We ran PET-OMat-S (machine-learned potential) on TaNbRu2Co2 (#44) and found that its conventional cell volume is 169.9 Å³, its number of formula units Z is 2 and its volume per atom is 14.16 Å³. We ran r2SCAN+rVV10 on antifluorite sodium monosulfide (#225) and found that its cell volume V (12 atoms) is 273.7 Å³ and its volume per atom is 22.80 Å³. We ran PET-MAD-S 1.6 (machine-learned potential) on yttrium selenide fluoride (#187) and found that its unit-cell volume (3 atoms) is 54.99 Å³. When ScPb2TaO6 (#123) is calculated with MACE-MPA-0+D3(BJ) (machine-learned potential), the unit-cell volume is 136.1 Å³ and the number of formula units Z is 1.